compound & space group & case & theory & remark & result \\
\hline
BGaH3NaO10P2 & C2/c & p-type conduction & r2SCAN+SOC & The holes are so heavy that they may hop rather than move in bands, which the calculation assumes & highest power factor over relaxation time (600 K) 11 ×10¹⁰ W/(m K² s); highest power factor over relaxation time (900 K) 11 ×10¹⁰ W/(m K² s) \\
C8H12N4 & P-1 & under uniaxial strain of +1.2% in the [001] direction & HSE06+D3 & doubtful & hole mass (harmonic mean over directions) 8.378 m_e \\